Q: What does r2SCAN+rVV10 give for LiAgI2 [P3m1, No. 156]?
A: The energy above the convex hull is 15 meV/atom, the cohesive energy (E_coh) is 2.73 eV per atom, the crystal density is 4.59 g cm⁻³ and the DFT+SOC formation energy is -0.787 eV per atom.

Task: estimate the r²SCAN result for SrCu2SiSe4 [I222, No. 23].
Answer: energy above the convex hull 45 meV/atom, cohesive energy (E_coh) 3.89 eV per atom and crystal density 4.92 g cm⁻³

Task: estimate the r²SCAN result for Na2CoH5 [P4/mmm, No. 123].
Answer: energy above the convex hull 25 meV/atom, cohesive energy (E_coh) 2.55 eV per atom and crystal density 2.23 g cm⁻³

Task: estimate the r2SCAN+rVV10 result for C6H18B3Cl6N3Si3 [R3c, No. 161].
Answer: energy above the convex hull 49 meV/atom, cohesive energy (E_coh) 4.33 eV per atom and crystal density 1.56 g cm⁻³

Q: What does r²SCAN give for SmPuN2Br [P21/m] (remark: 4f levels left out)?
A: The energy above the convex hull is 1 meV/atom, the crystal density is 7.67 g cm⁻³ and the net non-4f magnetic moment is 0.00 μB per formula unit.

Task: estimate the r2SCAN+U result for Ag3UCl8 [C222, No. 21].
Answer: energy above the convex hull 46 meV/atom and crystal density 4.09 g cm⁻³

Task: estimate the r2SCAN+U+rVV10 result for NiHfBr6 [P-31c, No. 163].
Answer: energy above the convex hull 0.0 meV/atom, crystal density 5.24 g cm⁻³ and DFT+SOC formation energy -1.227 eV per atom

Q: What does r²SCAN give for BaMgSn [Pnma]?
A: The energy above the convex hull is 27 meV/atom, the cohesive energy (E_coh) is 3.01 eV per atom, the crystal density is 4.77 g cm⁻³ and the DFT+SOC formation energy is -0.674 eV per atom.

Task: estimate the r²SCAN result for Na2Cu2PuS4 [C2/m, No. 12].
Answer: energy above the convex hull 0.0 meV/atom, cohesive energy (E_coh) 4.00 eV per atom, crystal density 5.06 g cm⁻³ and DFT+SOC formation energy -1.233 eV per atom

Task: estimate the r2SCAN+U result for Sr2MnSnO6 [P4/mmm].
Answer: energy above the convex hull 62 meV/atom, crystal density 6.04 g cm⁻³ and DFT+SOC formation energy -2.497 eV per atom

Task: estimate the r2SCAN+U result for Ba2CaCuMn2F14 [C2/c, No. 15].
Answer: energy above the convex hull 0.0 meV/atom and crystal density 4.58 g cm⁻³

Task: estimate the r²SCAN result for Ba2Sr7Ca2 [C2/m, No. 12].
Answer: energy above the convex hull 76 meV/atom, cohesive energy (E_coh) 1.83 eV per atom and crystal density 2.57 g cm⁻³